Crystal; Space group; Functional; Remark; Result
ScIn2Ga2N5; Imm2; BEEF-vdW; -; unit cell volume (20 atoms) 282.9 Å³
HfMo2N3; P6_3/mmc, No. 194; PET-OMat-S (machine-learned potential); -; unit cell volume (Z = 2) 128.1 Å³
Cd2Ge2PAs3; C2; DFT-r2SCAN; -; unit cell volume (32 atoms) 785.9 Å³
Rb3NaTe2; Pmn2_1, No. 31; DFT-HSE06; -; "unit cell volume 508.6 Å³; number of formula units Z 2; volume per atom 42.38 Å³"
InPbI3; Cmcm, No. 63; LAK; -; "unit cell volume 898.2 Å³; number of formula units Z 4; volume per atom 44.91 Å³"
CuInW2O8; C2/c, No. 15; PET-OMat-S (machine-learned potential); -; "unit cell volume 587.2 Å³; number of atoms in the cell 48"
ScVMnOs; F-43m, No. 216; DFT-PBE; doubtful; "unit cell volume 231.9 Å³; number of atoms in the cell 16"
Ba2PtZn; Amm2; PET-OMAD-S (machine-learned potential); -; "unit cell volume 245.1 Å³; number of atoms in the cell 8"